triclinic ReBr5 (P-1, #2) was studied in r2SCAN+rVV10, where its energy above the hull (EAH) equals 0.0 meV atom⁻¹, its atomization energy per atom equals 2.92 eV atom⁻¹, its density of states at the Fermi level equals 0.49 per eV per atom, its γ_bare equals 6.90 mJ/(mol K²), its volumetric mass density equals 5.71 g/cm3 and its E_form (SOC) equals -0.349 eV atom⁻¹. Within r2SCAN meta-GGA, La4RuSn3 (Pmm2) is found to have an energy above the hull (EAH) of 86 meV atom⁻¹, an atomization energy per atom of 4.70 eV atom⁻¹, a density of states at the Fermi level of 0.57 per eV per atom, a γ_bare of 10.72 mJ/(mol K²), a volumetric mass density of 6.94 g/cm3 and an E_form (SOC) of -0.730 eV atom⁻¹. Within r2SCAN+rVV10, Sn2Bi (Fmmm) is found to have an energy above the hull (EAH) of 99 meV atom⁻¹, an atomization energy per atom of 3.06 eV atom⁻¹, a density of states at the Fermi level of 0.48 per eV per atom, a γ_bare of 3.36 mJ/(mol K²), a volumetric mass density of 8.39 g/cm3 and an E_form (SOC) of 0.103 eV atom⁻¹. monoclinic Sc6P2O (P21/c, #14) was studied in r2SCAN meta-GGA, where its energy above the hull (EAH) equals 5 meV atom⁻¹, its atomization energy per atom equals 5.26 eV atom⁻¹, its density of states at the Fermi level equals 0.78 per eV per atom, its γ_bare equals 16.65 mJ/(mol K²) and its volumetric mass density equals 3.58 g/cm3. tetragonal SrAg2Ga2 (P4/nmm, #129) was studied in r2SCAN meta-GGA, where its energy above the hull (EAH) equals 52 meV atom⁻¹, its atomization energy per atom equals 2.95 eV atom⁻¹, its density of states at the Fermi level equals 0.46 per eV per atom, its γ_bare equals 5.45 mJ/(mol K²) and its volumetric mass density equals 6.73 g/cm3. trigonal Rb3Li2AgF9 (P-3m1, #164) was studied in r2SCAN meta-GGA, where its energy above the hull (EAH) equals 26 meV atom⁻¹, its atomization energy per atom equals 3.49 eV atom⁻¹, its density of states at the Fermi level equals 0.43 per eV per atom, its γ_bare equals 15.2 mJ/(mol K²) and its volumetric mass density equals 4.08 g/cm3. Within r2SCAN meta-GGA, Ta2S3 (P21/m) is found to have an energy above the hull (EAH) of 64 meV atom⁻¹, an atomization energy per atom of 6.11 eV atom⁻¹, a density of states at the Fermi level of 0.45 per eV per atom, a γ_bare of 5.30 mJ/(mol K²), a volumetric mass density of 8.53 g/cm3 and an E_form (SOC) of -1.147 eV atom⁻¹. orthorhombic TaCoNiRu (Pmmm, #47) was studied in r2SCAN meta-GGA, where its energy above the hull (EAH) equals 31 meV atom⁻¹, its atomization energy per atom equals 6.16 eV atom⁻¹, its density of states at the Fermi level equals 0.53 per eV per atom, its γ_bare equals 5.00 mJ/(mol K²), its volumetric mass density equals 12.78 g/cm3 and its E_form (SOC) equals -0.256 eV atom⁻¹. Within r2SCAN meta-GGA, tetragonal Ta5GaP2 (I4/mcm, #140) is found to have an energy above the hull (EAH) of 13 meV atom⁻¹, an atomization energy per atom of 6.86 eV atom⁻¹, a density of states at the Fermi level of 0.43 per eV per atom, a γ_bare of 8.08 mJ/(mol K²), a volumetric mass density of 13.72 g/cm3 and an E_form (SOC) of -0.695 eV atom⁻¹. Within r2SCAN+U+rVV10, triclinic Tl3Co2Br8 (P-1, #2) is found to have an energy above the hull (EAH) of 98 meV atom⁻¹, a density of states at the Fermi level of 0.39 per eV per atom, a γ_bare of 11.8 mJ/(mol K²), a volumetric mass density of 5.44 g/cm3 and an E_form (SOC) of -0.640 eV atom⁻¹. Within r2SCAN meta-GGA, tetragonal Sr3HfRuO7 (I4mm, #107) is found to have an energy above the hull (EAH) of 44 meV atom⁻¹, an atomization energy per atom of 6.01 eV atom⁻¹, a density of states at the Fermi level of 0.22 per eV per atom, a γ_bare of 6.2 mJ/(mol K²), a volumetric mass density of 6.50 g/cm3 and an E_form (SOC) of -2.853 eV atom⁻¹. orthorhombic Y6Co2Sb (Immm, #71) was studied in r2SCAN meta-GGA, where its energy above the hull (EAH) equals 56 meV atom⁻¹, its atomization energy per atom equals 4.41 eV atom⁻¹, its density of states at the Fermi level equals 0.55 per eV per atom, its γ_bare equals 11.70 mJ/(mol K²), its volumetric mass density equals 5.54 g/cm3 and its E_form (SOC) equals -0.331 eV atom⁻¹. Within r2SCAN meta-GGA, Sc3ZnN (Cmmm) is found to have an energy above the hull (EAH) of 78 meV atom⁻¹, an atomization energy per atom of 4.70 eV atom⁻¹, a density of states at the Fermi level of 0.37 per eV per atom, a γ_bare of 4.40 mJ/(mol K²) and a volumetric mass density of 4.19 g/cm3. RbPdPbBi (R3m) was studied in r2SCAN+rVV10, where its energy above the hull (EAH) equals 43 meV atom⁻¹, its atomization energy per atom equals 3.08 eV atom⁻¹, its density of states at the Fermi level equals 0.26 per eV per atom, its γ_bare equals 2.40 mJ/(mol K²), its volumetric mass density equals 7.72 g/cm3 and its E_form (SOC) equals -0.339 eV atom⁻¹. Within r2SCAN meta-GGA, orthorhombic VPd2Au (Pmmm, #47) is found to have an energy above the hull (EAH) of 0.0 meV atom⁻¹, an atomization energy per atom of 4.33 eV atom⁻¹, a density of states at the Fermi level of 0.54 per eV per atom, a γ_bare of 5.08 mJ/(mol K²), a volumetric mass density of 12.49 g/cm3 and an E_form (SOC) of -0.258 eV atom⁻¹. Within r2SCAN meta-GGA, OsSi (Pm-3m) is found to have an energy above the hull (EAH) of 27 meV atom⁻¹, an atomization energy per atom of 6.74 eV atom⁻¹, a density of states at the Fermi level of 0.13 per eV per atom, a γ_bare of 0.62 mJ/(mol K²), a volumetric mass density of 14.33 g/cm3 and an E_form (SOC) of -0.319 eV atom⁻¹. In experiments on it, the density is 13.98 g/cm³ (CsCl type). In experiments on OsSi (P213), the formation enthalpy is -65.2 kJ/mol (298 K). Within r2SCAN meta-GGA, Ag2CuSbS4 (I-42m) is found to have an energy above the hull (EAH) of 33 meV atom⁻¹, an atomization energy per atom of 3.20 eV atom⁻¹, a density of states at the Fermi level of 0.004 per eV per atom, a γ_bare of 0.064 mJ/(mol K²), a volumetric mass density of 4.91 g/cm3 and an E_form (SOC) of -0.200 eV atom⁻¹. Within r2SCAN meta-GGA, tetragonal La4RhAg3 (P4/mmm, #123) is found to have an energy above the hull (EAH) of 46 meV atom⁻¹, an atomization energy per atom of 4.09 eV atom⁻¹, a density of states at the Fermi level of 0.86 per eV per atom, a γ_bare of 16.24 mJ/(mol K²) and a volumetric mass density of 7.72 g/cm3. Within r2SCAN meta-GGA, tetragonal Ni14AlGe (P4/mmm, #123) is found to have an energy above the hull (EAH) of 31 meV atom⁻¹, an atomization energy per atom of 4.67 eV atom⁻¹, a density of states at the Fermi level of 1.14 per eV per atom, a γ_bare of 42.9 mJ/(mol K²) and a volumetric mass density of 8.86 g/cm3. monoclinic Sc4CoNi (C2/c, #15) was studied in r2SCAN meta-GGA, where its energy above the hull (EAH) equals 67 meV atom⁻¹, its atomization energy per atom equals 4.45 eV atom⁻¹, its density of states at the Fermi level equals 0.76 per eV per atom, its γ_bare equals 10.68 mJ/(mol K²) and its volumetric mass density equals 4.27 g/cm3. monoclinic CuNb2Se6 (C2/m, #12) was studied in r2SCAN+rVV10, where its energy above the hull (EAH) equals 57 meV atom⁻¹, its atomization energy per atom equals 4.47 eV atom⁻¹, its density of states at the Fermi level equals 0.43 per eV per atom, its γ_bare equals 9.09 mJ/(mol K²) and its volumetric mass density equals 6.03 g/cm3. Y2MgAu4In (P4/mmm) was studied in r2SCAN meta-GGA, where its energy above the hull (EAH) equals 28 meV atom⁻¹, its atomization energy per atom equals 4.05 eV atom⁻¹, its density of states at the Fermi level equals 0.44 per eV per atom, its γ_bare equals 8.40 mJ/(mol K²), its volumetric mass density equals 11.04 g/cm3 and its E_form (SOC) equals -0.807 eV atom⁻¹. Sc3NiCu2Al3 (P-62m) was studied in r2SCAN meta-GGA, where its energy above the hull (EAH) equals 0.0 meV atom⁻¹, its atomization energy per atom equals 4.48 eV atom⁻¹, its density of states at the Fermi level equals 0.52 per eV per atom, its γ_bare equals 11.16 mJ/(mol K²) and its volumetric mass density equals 4.57 g/cm3. Within r2SCAN meta-GGA, hexagonal CePdTl (P-62m, #189) is found to have an energy above the hull (EAH) of 0.0 meV atom⁻¹, an atomization energy per atom of 4.08 eV atom⁻¹, a density of states at the Fermi level of 0.86 per eV per atom, a γ_bare of 6.06 mJ/(mol K²), a volumetric mass density of 10.44 g/cm3 and an E_form (SOC) of -0.682 eV atom⁻¹. Within r2SCAN meta-GGA, Sc11Ir4In9 (Cmmm) is found to have an energy above the hull (EAH) of 2 meV atom⁻¹, an atomization energy per atom of 4.69 eV atom⁻¹, a density of states at the Fermi level of 0.45 per eV per atom, a γ_bare of 25.7 mJ/(mol K²), a volumetric mass density of 7.68 g/cm3 and an E_form (SOC) of -0.756 eV atom⁻¹. tetragonal Sr2LaFe2O7 (I4/mmm, #139) was studied in r2SCAN+U, where its energy above the hull (EAH) equals 7 meV atom⁻¹, its density of states at the Fermi level equals 0.08 per eV per atom, its γ_bare equals 2.2 mJ/(mol K²) and its volumetric mass density equals 5.85 g/cm3. Within r2SCAN+U, monoclinic Li2NiRhO4 (P2/m, #10) is found to have an energy above the hull (EAH) of 2 meV atom⁻¹, a density of states at the Fermi level of 0.30 per eV per atom, a γ_bare of 5.60 mJ/(mol K²) and a volumetric mass density of 5.51 g/cm3. Sc2Mn12GaGe11 (P-6m2) was studied in r2SCAN meta-GGA, where its energy above the hull (EAH) equals 10 meV atom⁻¹, its atomization energy per atom equals 3.84 eV atom⁻¹, its density of states at the Fermi level equals 0.30 per eV per atom, its γ_bare equals 18.7 mJ/(mol K²) and its volumetric mass density equals 7.26 g/cm3. CaMg2In2 (I4/mmm) was studied in r2SCAN meta-GGA, where its energy above the hull (EAH) equals 30 meV atom⁻¹, its atomization energy per atom equals 2.39 eV atom⁻¹, its density of states at the Fermi level equals 0.42 per eV per atom, its γ_bare equals 5.00 mJ/(mol K²) and its volumetric mass density equals 3.98 g/cm3. Within r2SCAN+rVV10, RbPa3S6 (P21/m) is found to have an energy above the hull (EAH) of 66 meV atom⁻¹, an atomization energy per atom of 5.82 eV atom⁻¹, a density of states at the Fermi level of 0.57 per eV per atom, a γ_bare of 13.5 mJ/(mol K²), a volumetric mass density of 6.26 g/cm3 and an E_form (SOC) of -1.832 eV atom⁻¹. tetragonal Mn2GaGe (I4mm, #107) was studied in r2SCAN meta-GGA, where its energy above the hull (EAH) equals 88 meV atom⁻¹, its atomization energy per atom equals 3.40 eV atom⁻¹, its density of states at the Fermi level equals 0.32 per eV per atom, its γ_bare equals 3.00 mJ/(mol K²) and its volumetric mass density equals 6.67 g/cm3. orthorhombic La3Rh3Zn (Cmcm, #63) was studied in r2SCAN meta-GGA, where its energy above the hull (EAH) equals 37 meV atom⁻¹, its atomization energy per atom equals 4.96 eV atom⁻¹, its density of states at the Fermi level equals 0.64 per eV per atom, its γ_bare equals 10.57 mJ/(mol K²) and its volumetric mass density equals 8.34 g/cm3.